{"compound": "Cd5Pd4", "space_group": "C2/m, monoclinic", "method": "PET-MAD-S 1.6 (machine-learned potential)", "shear modulus (VRH average) [GPa]": 33.73, "Hill-averaged Young's modulus [GPa]": 91.56, "ν_H": 0.357, "isotropic aggregate V_P [km s⁻¹]": 3.801, "shear sound speed (polycrystalline) [km s⁻¹]": 1.792, "Debye temperature Θ_D from the average sound velocity [K]": 231.9}
{"compound": "CdCl3Li", "space_group": "Pm-3m, cubic", "method": "GGA-PBEsol", "shear modulus (VRH average) [GPa]": 11.50, "Hill-averaged Young's modulus [GPa]": 31.20, "elastic stiffness constant C11 [GPa]": 67.39, "elastic stiffness constant C12 [GPa]": 20.43, "elastic stiffness constant C44 [GPa]": 6.82}
{"compound": "AlHfTi6", "space_group": "P-6m2, hexagonal", "method": "PET-MAD-S 1.6 (machine-learned potential)", "shear modulus (VRH average) [GPa]": 44.82, "Hill-averaged Young's modulus [GPa]": 117.4, "Γ-point frequency of the computational cell's topmost phonon branch [cm-1]": 288.9, "Ti3Al–Ti3Hf mixing energy (P63/mmc endmembers as reference) [meV per atom]": 62.73, "ν_H": 0.310, "isotropic aggregate V_P [km s⁻¹]": 5.325}
{"compound": "Ag2AlCo3", "space_group": "C2/m, monoclinic", "method": "SevenNet-0 (machine-learned potential)", "shear modulus (VRH average) [GPa]": 31.06, "Hill-averaged Young's modulus [GPa]": 86.94, "ν_H": 0.400, "isotropic aggregate V_P [km s⁻¹]": 4.637, "shear sound speed (polycrystalline) [km s⁻¹]": 1.896, "Debye temperature Θ_D from the average sound velocity [K]": 268.8}
{"compound": "AlLaSi", "space_group": "I41md, tetragonal", "method": "PET-OMAD-S (machine-learned potential)", "shear modulus (VRH average) [GPa]": 44.22, "Hill-averaged Young's modulus [GPa]": 111.8, "elastic stiffness constant C11 [GPa]": 114.9, "elastic stiffness constant C12 [GPa]": 54.26, "elastic stiffness constant C13 [GPa]": 57.46, "elastic stiffness constant C33 [GPa]": 150.5}
{"compound": "As2MnSc6", "space_group": "P-62m, hexagonal", "method": "PET-OMat-S (machine-learned potential)", "shear modulus (VRH average) [GPa]": 41.62, "Hill-averaged Young's modulus [GPa]": 104.5, "elastic stiffness constant C11 [GPa]": 123.2, "elastic stiffness constant C12 [GPa]": 50.35, "elastic stiffness constant C13 [GPa]": 49.39, "elastic stiffness constant C33 [GPa]": 98.78}
{"compound": "ClCs2F3KRb", "space_group": "Pm, monoclinic", "method": "GGA-PBEsol", "shear modulus (VRH average) [GPa]": 6.71, "Hill-averaged Young's modulus [GPa]": 17.05, "Γ-point frequency of the computational cell's topmost phonon branch [cm-1]": 210.9, "Cs2RbKF4–Cs2RbKCl4 mixing energy (P2/m endmembers as reference) [meV per atom]": 43.60, "ν_H": 0.270, "isotropic aggregate V_P [km s⁻¹]": 2.423}
{"compound": "Ag4O5W", "space_group": "I4/m, tetragonal", "method": "PET-OMAD-S (machine-learned potential)", "shear modulus (VRH average) [GPa]": 39.99, "Hill-averaged Young's modulus [GPa]": 102.8, "elastic stiffness constant C11 [GPa]": 99.90, "elastic stiffness constant C12 [GPa]": 36.57, "elastic stiffness constant C13 [GPa]": 57.23, "elastic stiffness constant C33 [GPa]": 324.6}
{"compound": "HfMgPt2Sr", "space_group": "I-4m2, tetragonal", "method": "MACE-MPA-0 (machine-learned potential)", "shear modulus (VRH average) [GPa]": 25.69, "Hill-averaged Young's modulus [GPa]": 69.04, "elastic stiffness constant C11 [GPa]": 93.82, "elastic stiffness constant C12 [GPa]": 51.23, "elastic stiffness constant C13 [GPa]": 65.84, "elastic stiffness constant C33 [GPa]": 124.5}
{"compound": "Mg2NiSr", "space_group": "Cmcm, orthorhombic", "method": "PET-OMat-S (machine-learned potential)", "shear modulus (VRH average) [GPa]": 18.55, "Hill-averaged Young's modulus [GPa]": 47.13, "ν_H": 0.270, "isotropic aggregate V_P [km s⁻¹]": 4.187, "shear sound speed (polycrystalline) [km s⁻¹]": 2.349, "Debye temperature Θ_D from the average sound velocity [K]": 269.6}
{"compound": "Ga3Ge2NbO14Sr3", "space_group": "P321, trigonal", "method": "MACE-MPA-0 (machine-learned potential)", "shear modulus (VRH average) [GPa]": 39.89, "Hill-averaged Young's modulus [GPa]": 103.7, "elastic stiffness constant C11 [GPa]": 125.4, "elastic stiffness constant C12 [GPa]": 57.64, "elastic stiffness constant C13 [GPa]": 60.63, "elastic stiffness constant C33 [GPa]": 176.2}
{"compound": "Ni2Pd2Si", "space_group": "Cmm2, orthorhombic", "system": "2/2 SL", "method": "PET-OMat-S (machine-learned potential)", "shear modulus (VRH average) [GPa]": 51.42, "Hill-averaged Young's modulus [GPa]": 139.6, "ν_H": 0.357, "isotropic aggregate V_P [km s⁻¹]": 5.164, "shear sound speed (polycrystalline) [km s⁻¹]": 2.434, "Debye temperature Θ_D from the average sound velocity [K]": 340.8}
{"compound": "Br6IrK2Li", "space_group": "P-3m1, trigonal", "method": "PET-OMat-S (machine-learned potential)", "shear modulus (VRH average) [GPa]": 8.68, "Hill-averaged Young's modulus [GPa]": 20.77, "elastic stiffness constant C11 [GPa]": 20.30, "elastic stiffness constant C12 [GPa]": 7.17, "elastic stiffness constant C13 [GPa]": 5.05, "elastic stiffness constant C33 [GPa]": 27.82}
{"compound": "hexagonal GaInO3", "system": "fixed InAlO3 cell", "method": "GGA-PBEsol", "shear modulus (VRH average) [GPa]": 79.55, "Hill-averaged Young's modulus [GPa]": 214.8, "elastic stiffness constant C11 [GPa]": 336.3, "elastic stiffness constant C12 [GPa]": 214.5, "elastic stiffness constant C13 [GPa]": 176.4}
{"compound": "Cd5MgS4Te2", "space_group": "Cm, monoclinic", "method": "SevenNet-0 (machine-learned potential)", "shear modulus (VRH average) [GPa]": 12.44, "Hill-averaged Young's modulus [GPa]": 34.02, "ν_H": 0.368, "isotropic aggregate V_P [km s⁻¹]": 3.568, "shear sound speed (polycrystalline) [km s⁻¹]": 1.632, "Debye temperature Θ_D from the average sound velocity [K]": 178.8}
{"compound": "Na2P2Th", "space_group": "P-3m1, trigonal", "method": "MACE-MPA-0 (machine-learned potential)", "shear modulus (VRH average) [GPa]": 26.78, "Hill-averaged Young's modulus [GPa]": 67.21, "elastic stiffness constant C11 [GPa]": 91.31, "elastic stiffness constant C12 [GPa]": 33.80, "elastic stiffness constant C13 [GPa]": 30.35, "elastic stiffness constant C33 [GPa]": 54.35}
{"compound": "AlAs2Ga2InSb2", "space_group": "Cm, monoclinic", "method": "SevenNet-0 (machine-learned potential)", "shear modulus (VRH average) [GPa]": 18.22, "Hill-averaged Young's modulus [GPa]": 48.31, "ν_H": 0.326, "Vickers hardness (empirical model) [GPa]": 2.751, "isotropic aggregate V_P [km s⁻¹]": 3.772, "shear sound speed (polycrystalline) [km s⁻¹]": 1.917}
{"compound": "Ba4N2ClI", "space_group": "R-3m", "method": "PET-OMat-S (machine-learned potential)", "shear modulus (VRH average) [GPa]": 18.27, "Hill-averaged Young's modulus [GPa]": 47.01, "elastic stiffness constant C11 [GPa]": 61.02, "elastic stiffness constant C12 [GPa]": 24.35, "elastic stiffness constant C13 [GPa]": 22.99, "elastic stiffness constant C33 [GPa]": 68.22}
{"compound": "GaNaS2", "space_group": "P-3m1, trigonal", "method": "PET-MAD-S 1.6 (machine-learned potential)", "shear modulus (VRH average) [GPa]": 27.40, "Hill-averaged Young's modulus [GPa]": 71.12, "elastic stiffness constant C11 [GPa]": 120.6, "elastic stiffness constant C12 [GPa]": 55.42, "elastic stiffness constant C13 [GPa]": 20.38, "elastic stiffness constant C33 [GPa]": 103.5}
{"compound": "Br2Cl2Li2Mn", "space_group": "Cmmm, orthorhombic", "system": "1/1 SL", "method": "SevenNet-l3i5 (machine-learned potential)", "shear modulus (VRH average) [GPa]": 11.90, "Hill-averaged Young's modulus [GPa]": 29.67, "Γ-point frequency of the computational cell's topmost phonon branch [cm-1]": 282.5, "ν_H": 0.246, "isotropic aggregate V_P [km s⁻¹]": 3.355, "shear sound speed (polycrystalline) [km s⁻¹]": 1.946}
{"compound": "stannite Ag2CdGeSe4", "method": "PET-OMAD-S (machine-learned potential)", "shear modulus (VRH average) [GPa]": 14.41, "Hill-averaged Young's modulus [GPa]": 39.67, "elastic stiffness constant C11 [GPa]": 64.54, "elastic stiffness constant C12 [GPa]": 48.44, "elastic stiffness constant C13 [GPa]": 47.14, "elastic stiffness constant C33 [GPa]": 67.70}
{"compound": "KBaAs", "space_group": "F-43m", "method": "PBEsol+D3(BJ)", "shear modulus (VRH average) [GPa]": 11.49, "Hill-averaged Young's modulus [GPa]": 30.18, "elastic stiffness constant C11 [GPa]": 47.62, "elastic stiffness constant C12 [GPa]": 16.54, "elastic stiffness constant C44 [GPa]": 9.38}
{"compound": "MoNi2Zn", "space_group": "P4/mmm, tetragonal", "method": "PET-OMat-S (machine-learned potential)", "shear modulus (VRH average) [GPa]": 83.53, "Hill-averaged Young's modulus [GPa]": 217.9, "elastic stiffness constant C11 [GPa]": 324.4, "elastic stiffness constant C12 [GPa]": 101.0, "elastic stiffness constant C13 [GPa]": 148.7, "elastic stiffness constant C33 [GPa]": 232.9}
{"compound": "Hg4SSe2Te", "space_group": "I-42m, tetragonal", "method": "Stillinger-Weber (force field)", "shear modulus (VRH average) [GPa]": 18.57, "Hill-averaged Young's modulus [GPa]": 49.85, "elastic stiffness constant C11 [GPa]": 71.20, "elastic stiffness constant C12 [GPa]": 43.26, "elastic stiffness constant C13 [GPa]": 43.42, "elastic stiffness constant C33 [GPa]": 70.96}